Simulation summary

Task: estimate the DFT (r2SCAN) result for tantalum triselenide (space group P2_1/m).
Answer: width of the spectral range with hyperbolic behavior 0.07 eV, chroma √(a*² + b*²) 2, lightness in CIE L*a*b* colour space 71, color coordinate a* -2, CIELAB yellow-blue coordinate b* 1 and solar-weighted absorptance of a planar surface 59 %

Task: estimate the r²SCAN+rVV10 result for C8H10ClNO3 (space group P-1).
Answer: elastic constant C11 18.3 GPa, elastic constant C12 9.7 GPa, elastic constant C13 8.0 GPa, elastic constant C22 49.7 GPa, elastic constant C23 30.6 GPa and elastic constant C33 59.1 GPa

Task: estimate the r²SCAN+rVV10 result for RbBiP2S6 (space group P21).
Answer: electric field gradient V_zz at Rb -1.67 ×10²¹ V/m², EFG asymmetry parameter η at the Rb site 0.45, absolute value of the nuclear quadrupole coupling constant of rubidium 5.40 MHz, highest zero-field quadrupole resonance frequency of the Rb nuclei 2.79 MHz, electric field gradient V_zz at Bi -10.2 ×10²¹ V/m² and EFG asymmetry parameter η at the Bi site 0.93

Task: estimate the DD-RSH-CAM, as a correction to r²SCAN result for the (100) face of trilead bis(orthophosphate) (space group C2/c).
Answer: surface electron affinity χ calculated with DD-RSH-CAM 1.03 eV and E_vac − E_VBM (DD-RSH-CAM, lowest-energy surface) 7.20 eV

Task: estimate the r²SCAN with HSE06 band edges result for Cu on Y's site in Y3CuSiS7 (space group P63).
Answer: ZPL position for electron capture by a center of charge -1 1.38 eV, E_rel (e⁻ capture at q = -1) 0.43 eV and emission bandwidth at 300 K for electron capture by a center of charge -1 0.36 eV

Q: What does PET-MAD-S 1.6 (machine-learned potential) give for MgYIr4 (space group F-43m)?
A: The Voigt–Reuss–Hill shear modulus is 76.99 GPa, the modulus of elasticity (Hill average) is 204.7 GPa, the C11 is 258.6 GPa, the C12 is 170.2 GPa, the C44 is 111.6 GPa and the Poisson's ratio (Voigt–Reuss–Hill average) is 0.329.

Q: What does DFT (r2SCAN) give for Cu2Au8Ge (space group Immm)?
A: The 4p orbital population per Ge atom (occupied states) is 3.0 and the normalized first moment of the occupied Ge 4p projected density of states about E_F is -4.34 eV.

Task: estimate the DFT (r2SCAN) result for a (10-14)-oriented ScGa(BO3)2 surface (space group R-3) (terminated by O over O and ScGaB2O2, from the bulk band edges).
Answer: surface ionization energy 7.90 eV

Task: estimate the DFT (r2SCAN) result for Na8Si7O18 (space group R-3m).
Answer: G 71.7 GPa, E 182 GPa, Poisson's ratio σ 0.27, density ρ 3.02 g/cm³, K 131 GPa and universal elastic anisotropy (A_U) 0.13

Q: What does r²SCAN+rVV10 give for ZrMoAl6 (space group P4/mmm) (partner: Al(001))?
A: The interfacial adhesion work W_adh with Al(001) at the r²SCAN+rVV10 level is 3.18 J/m² and the W_ad/W_coh with Al(001) (r²SCAN+rVV10) is 1.30.

Q: What does r²SCAN+rVV10 give for C6H8FeN8O2S2 (space group C2/c)?
A: The energy above the convex hull is 295 meV atom⁻¹, the cohesive energy E_c is 4.56 eV atom⁻¹ and the density ρ is 1.90 g/cm³.

Task: estimate the DFT (r2SCAN) result for CaCd3O4 (space group Pm-3m).
Answer: energy offset between the first and second valence bands 0.00 eV

Q: What does r²SCAN+rVV10 give for C14H8N2O6U (space group P-1)?
A: The net spin moment is 0.00 μB/atom.

Q: What does DFT (r2SCAN) give for CsHgBe2F8 (space group C2/m)?
A: The energy above the convex hull is 66 meV atom⁻¹, the cohesive energy E_c is 3.97 eV atom⁻¹, the density ρ is 4.36 g/cm³ and the energy of formation including the spin-orbit interaction is -2.657 eV atom⁻¹.

Task: estimate the AM05 result for KHg2AlS4 (space group I222) (at 1 GPa).
Answer: calculated E_g 1.45 eV

Task: estimate the DFT (r2SCAN) result for a (111)-oriented Ba3Ge5 surface (space group Cmcm) (terminated by Ba over Ba and BaGe2).
Answer: workfunction 1.96 eV

Q: What does DFT (r2SCAN) give for NbPd5As (space group P4/mmm)?
A: The 4d orbital population per Nb atom (occupied states) is 3.9, the normalized first moment of the occupied Nb 4d projected density of states about E_F is -3.43 eV, the 4d orbital population per Pd atom (occupied states) is 9.2, the normalized first moment of the occupied Pd 4d projected density of states about E_F is -3.87 eV, the 4s orbital population per As atom (occupied states) is 1.6 and the normalized first moment of the occupied As 4s projected density of states about E_F is -12.18 eV.

Task: estimate the r²SCAN+rVV10+SOC result for GaB4As3PSb (space group P1).
Answer: mixing energy relative to GaB4P4Sb and GaB4As4Sb in the I-4 structure 1.518 meV atom⁻¹

Task: estimate the DFT (r2SCAN) result for SrPtTeO6 (space group P312).
Answer: electron DOS mass m_de 5.2 m0, 300 K effective density of conduction-band states N_C 3e+20 cm⁻³, energy separation between the two lowest conduction bands 0.43 eV, effective mass of holes 5.5 m0, m_h* (DOS) 8.8 m0 and N_V (300 K) 6.6e+20 cm⁻³

Q: What does DFT (r2SCAN) give for La2ZrN2Te2 (space group I4/mmm)?
A: The K is 44.0 GPa.

Q: What does r²SCAN+U give for CdNiGa4O8 (space group R3m)?
A: The max. atomic-sphere spin moment m_s is 1.67 μB.

Task: estimate the r²SCAN+U result for Fe5Ti3O12 (space group P1).
Answer: calculated minimum vertical gap between the valence and conduction bands 1.12 eV

Task: estimate the DFT (r2SCAN) result for Zr3ZnC (space group Cmcm).
Answer: DOS at the Fermi level 0.62 per eV per atom

Task: estimate the DFT (r2SCAN) result for the 99Ru Mössbauer spectrum of NbMnRuSi (space group F-43m).
Answer: Ru isomer shift δ (vs. Ru metal) -0.24 mm/s and Ru Mössbauer quadrupole coupling constant e²qQ 0.00 mm/s

Q: What does DFT (r2SCAN) give for Mg3Ta6O11 (space group P-3m1)?
A: The frequency of the strongest IR mode is 610 1/cm, the highest infrared intensity among the vibrational modes is 4085 km/mol, the total integrated IR intensity is 16628 km/mol and the frequency of the highest polar LO mode is 726 1/cm.

Q: What does hybrid DFT (HSE06) give for antiperovskite La3SnN?
A: The electronic density of states near the Fermi level (within about 0.4 eV) is 0.544 states/eV per atom and the frequency of the highest optical mode at Γ in the computed cell is 323.1 1/cm.

Task: estimate the DFT (r2SCAN) result for LaGeSi (space group I-4m2).
Answer: Im ε_inter at ħω = 0.5 eV 71, Im ε_inter at ħω = 0.75 eV 47, Im ε_inter at ħω = 1 eV 40, Im ε_inter at ħω = 1.25 eV 36, Im ε_inter at ħω = 1.5 eV 26 and Im ε_inter at ħω = 2 eV 15

Q: What does r²SCAN+U give for FeCrO3 (space group R-3) (temperature: 600 K)?
A: The lattice contribution to the thermal conductivity is 7.4 W m⁻¹ K⁻¹, the lattice thermal conductivity without isotope scattering is 7.4 W m⁻¹ K⁻¹, the phonon thermal conductivity κ_ph in grains of size 100 nm is 5.3 W m⁻¹ K⁻¹, the phononic thermal diffusivity is 1.9 mm²/s, the volumetric heat capacity at constant volume is 3.84 MJ/(m³ K) and the heat-capacity-weighted anharmonic linewidth-to-frequency ratio in percent is 2.7.

Task: estimate the DFT (r2SCAN) result for RaCrS3 (space group P63/mmc).
Answer: enthalpy of formation -1.42 eV atom⁻¹

Q: What does DFT (r2SCAN) give for Sc6CS5 (space group C2/m) (remark: metallic, and in good metals electrons carry most of the heat)?
A: The Pugh's ratio B/G is 1.46, the compressional wave velocity is 7.51 km/s, the speed of sound (transverse waves) is 4.49 km/s, the average acoustic velocity is 4.97 km/s, the Debye temp. is 575 K and the κ_ph,min is 1.4 W m⁻¹ K⁻¹.

Task: estimate the DFT (r2SCAN) result for TiNb2Mo6 (space group P-1).
Answer: elastic constant C45 -12.1 GPa, elastic constant C46 -18.3 GPa and elastic constant C56 0.6 GPa

Task: estimate the PET-MAD-S 1.6 (machine-learned potential) result for ScAl5N6 (space group P-4m2) (ε_biax = -1.6% in the (110) plane).
Answer: average lattice thermal conductivity at 300 K 116.8 W m⁻¹ K⁻¹, basal-plane (⊥ c) lattice thermal conductivity at T = 300 K 145.4 W m⁻¹ K⁻¹, lattice contribution to the c-axis thermal conductivity at 300 K 59.77 W m⁻¹ K⁻¹ and average κ_L at 300 K (isotopically pure) 117.0 W m⁻¹ K⁻¹